Computed values

YAu3Al7 (R-3c, #167); DFT-r2SCAN; L* value 81; color coordinate a* 0.00; b* (CIELAB color) 0.00; chroma C* 0.00
Y12Ni6Te (Im-3, #204); DFT-r2SCAN; mean Bader basin volume V_Bader of Y 20.7 Å^3; mean Bader basin volume V_Bader of Ni 26.6 Å^3; mean Bader basin volume V_Bader of Te 45.4 Å^3
MgCd3Te4 (P-43m), interstitial O; r2SCAN+rVV10, against HSE06's band edges; E_A − E_V 1.37 eV; deepest defect level measured from the nearest band edge 0.62 eV
orthorhombic SrBi2Ta2O9(100)/B1 NaH(100) junction; r2SCAN+rVV10; interface separation energy 0.85 J/m²; shortest film–substrate distance 1.94 Å; dipole-induced potential shift at the interface 1.62 eV